DFT results

Experiment gives SnO (P4/nmm) a smallest direct gap of 2.27 eV. We ran hybrid DFT (HSE06) on SnO (space group Pmn21, no. 31) and found that its theoretical Eg (direct) is 2.77 eV. We ran r2SCAN+rVV10 on FrCuS (space group Cmcm, no. 63) and found that its theoretical Eg (direct) is 1.67 eV, its theoretical band gap including spin-orbit coupling is 1.66 eV and its theoretical direct band gap with SOC is 1.66 eV. When K8Sb2Po (space group Immm, no. 71) is calculated with r2SCAN+rVV10, the theoretical Eg (direct) is 0.87 eV and the theoretical band gap including spin-orbit coupling is 0.77 eV. When MgTeO4 (space group P2/c, no. 13) is calculated with DFT (r2SCAN), the theoretical Eg (direct) is 2.62 eV and the theoretical band gap including spin-orbit coupling is 2.51 eV. We ran hybrid DFT (HSE06) on KUI2Br8 (space group P-1, no. 2) and found that its theoretical Eg (direct) is 2.04 eV. We ran hybrid DFT (HSE06) on Na2BaV2O7 (space group R32, no. 155) and found that its theoretical Eg (direct) is 5.23 eV and its theoretical band gap including spin-orbit coupling is 5.19 eV. We ran r2SCAN+rVV10 on LaBi5O9 (space group Cm, no. 8) and found that its theoretical Eg (direct) is 1.53 eV and its theoretical band gap including spin-orbit coupling is 1.47 eV. When finnemanite (Pb5As3O9Cl) is calculated with DFT (r2SCAN), the theoretical Eg (direct) is 3.16 eV and the theoretical band gap including spin-orbit coupling is 2.79 eV.